Calculated properties

non-crystalline silicon boron oxide (Si₀.₈₄B₀.₁₆O₁.₉₂)
functional: r2SCAN with HSE06's shift
remark: a learned potential made the glass
calculated E_Tauc: 8.497 eV
index of refraction (n) for 633 nm light: 1.454

non-crystalline Se-Ge (39 at.% Ge, balance Se)
functional: r2SCAN with HSE06's shift
remark: a learned potential made the glass; this method failed a lab check: Tauc gap, between like materials
calculated E_Tauc: 1.307 eV

non-crystalline lead tellurium oxide (Pb₀.₁₄Te₀.₈₆O₁.₈₆)
functional: r2SCAN with HSE06's shift
remark: a learned potential made the glass
calculated E_Tauc: 3.630 eV
index of refraction (n) for 633 nm light: 2.211

non-crystalline titanium lanthanum zirconium tungsten oxide (La/(Ti+La+Zr+W) = 0.28, Zr/(Ti+La+Zr+W) = 0.24, W/(Ti+La+Zr+W) = 0.17)
functional: r2SCAN with HSE06's shift
remark: a learned potential made the glass
calculated E_Tauc: 4.228 eV
index of refraction (n) for 633 nm light: 2.153

non-crystalline silicon aluminum oxide (Al/(Si+Al) = 0.29)
functional: r2SCAN with HSE06's shift
remark: a learned potential made the glass
calculated E_Tauc: 6.756 eV
index of refraction (n) for 633 nm light: 1.508

amorphous P14Ge5Te45S36
functional: r2SCAN with HSE06's shift
remark: a learned potential made the glass; this method failed a lab check: Tauc gap, between like materials
calculated E_Tauc: 0.873 eV

amorphous Si87K13 oxide
functional: r2SCAN with HSE06's shift
remark: a learned potential made the glass
calculated E_Tauc: 7.108 eV
index of refraction (n) for 633 nm light: 1.464

non-crystalline Sb-Se (43 at.% Se, balance Sb)
functional: r2SCAN with HSE06's shift
remark: a learned potential made the glass; this method failed a lab check: Tauc gap, between like materials
calculated E_Tauc: 0.718 eV